DFT results

La6Y5Sc (space group Immm, #71)
functional: r2SCAN meta-GGA
field gradient's asymmetry (Sc): 0.03

Er3Rh3Ga8 (space group Immm)
functional: r2SCAN meta-GGA
reflectance (450 nm): 50 %
reflectance (550 nm): 51 %
reflectance (633 nm): 53 %
reflectance (650 nm): 52 %

Hg3CdSe4 (space group Pmn21, #31), antisite mercury on the selenium sublattice
functional: a hydrogen-like model (on r2SCAN+rVV10's band mass)
remark: a hydrogen-like estimate
defect's donor level by HSE06, below the conduction-band bottom: 0.00 eV
defect's deepest level by HSE06, from the nearer band edge: 0.01 eV

LiLuMg2Cd4Te8 (space group P3m1)
functional: r2SCAN meta-GGA
shear modulus: 12 GPa
Young's modulus: 31 GPa

TaPd5Al (space group P4/mmm, #123)
functional: r2SCAN meta-GGA
absorption of a small sphere in water (400 to 700 nm): 7.5 μm²/μm³
absorption of a small sphere in water (700 to 1350 nm): 2.8 μm²/μm³

lithiophosphate-structured Li3PO4(010)/Pt(111) interface
functional: r2SCAN+rVV10 with HSE06 band edges
electron barrier: 5.05 eV

Y6WO12 (space group R-3, #148), oxygen-site nitrogen, site 18f at 0.04 0.18 0.89
functional: r2SCAN with HSE06 band edges
zero phonon line (electron capture at charge 0): 3.22 eV
relaxation energy (electron capture at charge 0): 1.43 eV
mean phonon energy (electron capture at charge 0): 56 meV
lower bound on the Huang Rhys factor (electron capture at charge 0): 25.6
classical barrier to nonradiative capture (electron capture at charge 0): 0.56 eV
emission peak if radiative (electron capture at charge 0): 1.79 eV

MgZn3Se4 (space group I-42m, #121), hole carriers
functional: r2SCAN + SOC
Seebeck coefficient at 600 K (doping 1e+18 per cm³): 628 μV/K
Seebeck coefficient at 600 K (doping 1e+19 per cm³): 430 μV/K
Seebeck coefficient at 600 K (doping 1e+20 per cm³): 241 μV/K
Seebeck coefficient at 600 K (doping 1e+21 per cm³): 100 μV/K

TaMoRh8 (space group Cmmm, #65), +1% biaxial strain in the (001) plane
functional: HSE06 hybrid DFT
density of states within about 0.2 eV of the Fermi level: 0.669 states/eV per atom
energy relative to the unstrained cell: 3.345 meV/atom
mean in-plane stress, positive in tension: 3.778 GPa

strontium tungstate (space group P4/nbm, #125), hydrogen at an interstitial site
functional: DD-RSH-CAM
transition level above valence band (+1/0): 5.13 eV
transition level below conduction band (+1/0): 2.00 eV
transition level above valence band (0/-1): 5.73 eV
transition level below conduction band (0/-1): 1.40 eV

La2RuZn16 (space group R3m, #160)
functional: r2SCAN meta-GGA
mean Bader charge (La): 1.41 e
mean Bader charge (Ru): -0.69 e
mean Bader charge (Zn): -0.13 e

CuTcCl6 (space group C2/m, #12)
functional: r2SCAN+rVV10
volume: 23 Å³ per atom

Sr2Fe(CO3)F5 (space group P21/c, #14)
functional: r2SCAN+U
field gradient Vzz (Fe): 1.32 ×10²¹ V/m²
field gradient's asymmetry (Fe): 0.11
field gradient Vzz (C): 3.03 ×10²¹ V/m²
field gradient's asymmetry (C): 0.18

RbNaHgCl4 (space group P21/m, #11)
functional: r2SCAN+rVV10
nearest neighbours (Hg–Cl): 2.40 Å
nearest neighbours (Na–Cl): 2.70 Å
nearest neighbours (Rb–Cl): 3.26 Å

SrCaZnIn(100) (space group F-43m, #216), outermost layer half a plane of SrCa, subsurface ZnIn
functional: r2SCAN meta-GGA
tensile surface stress averaged over directions: 1.2 N/m

Fe3GaSn2(10-11) (space group P6/mmm, #191)
functional: r2SCAN meta-GGA
work function: 4.5 eV